DFT-r2SCAN predicts that a neutral Sc vacancy in ScAlGe (Cmcm) has a change in net spin moment caused by a single vacancy of 0.00 μ_B. r2SCAN+rVV10 predicts that AsSbSr3 (Pmmn) has a m*_DOS (electrons) of 0.56 m0, an effective conduction band density of states (300 K) of 1.1e+19 per cm³, an energy offset of the second conduction band from the first of 0.32 eV, a hole effective mass mh* of 0.88 m0, an effective hole mass for density of states calculations of 1.6 m0 and an effective DOS Nv (T = 300 K) of 5.2e+19 per cm³.